DFT results

r2SCAN meta-GGA gives tetragonal La2O2Sn3Y4 (I4/mmm) an elastic constant (C11) of 134 GPa, an elastic constant (C12) of 63.5 GPa, an elastic constant (C13) of 36.7 GPa, an elastic constant (C33) of 131 GPa, an elastic constant (C44) of 35.6 GPa and an elastic constant (C66) of 68.9 GPa.